When B₂Fe₃Ni (Fmm2) is calculated with DFT-PBEsol, the unit cell volume is 210.0 Å³ and the number of atoms in the cell is 24.
When Sn2Si3Ge5 (Cm) is calculated with GFN1-xTB (tight binding), the cell volume is 496.3 Å³, the number of formula units Z is 2 and the volume per atom is 24.82 Å³.
When TaTi (Pmm2) is calculated with DFT-PBEsol, the unit-cell volume (Z = 3) is 102.9 Å³.
When Sc4Mg3Hf (P4/mmm) is calculated with DFT-r2SCAN, the unit cell volume is 187.3 Å³ and the number of formula units Z is 1.
We ran DFT (LDA) on BiNiPd₆ (P4/mmm) and found that its volume of the conventional unit cell (Z = 1) is 118.2 Å³.
We ran MACE-MPA-0 (machine-learned potential) on AlRe₄W (F-43m) and found that its volume of the conventional unit cell is 375.3 Å³ and its number of formula units Z is 4.
We ran r2SCANh on C₂FeO₆Tl (R-3) and found that its unit cell volume (hexagonal axes, 30 atoms) is 386.4 Å³ and its volume per atom is 12.88 Å³.
When Ge₃Sn₅ (P-43m) is calculated with SevenNet-0 (machine-learned potential), the volume of the unit cell is 254.2 Å³, the number of atoms in the cell is 8 and the volume per atom is 31.78 Å³.
When B2 rhodium aluminide is calculated with DFT-HSE06, the conventional cell volume is 26.17 Å³ and the number of atoms in the cell is 2.
We ran DFT-r2SCAN on La6IrCu (Amm2) and found that its cell volume V is 506.4 Å³ and its number of formula units Z is 2.
We ran SCAN+rVV10 on SSeZr (Cm) and found that its unit cell volume (24 atoms) is 594.0 Å³ and its volume per atom is 24.75 Å³.
We ran PET-MAD-S 1.6 (machine-learned potential) on GeSn (Pm) and found that its volume of the conventional unit cell is 348.5 Å³, its number of formula units Z is 6 and its volume per atom is 29.05 Å³.
We ran PBE+D3(BJ) on 1T-SSeSn and found that its volume of the conventional unit cell (3 atoms) is 72.08 Å³.
When spinel zinc gallium oxide is calculated with DFT-PBEsol, the volume of the unit cell (Z = 8) is 581.0 Å³.
We ran DFT-r2SCAN on Cu3SbTe4 (Pmn21) and found that its unit-cell volume (Z = 2) is 445.6 Å³.
We ran DFT-r2SCAN on Cl₂HgO₂PbSr (Cm) and found that its cell volume (14 atoms) is 308.8 Å³.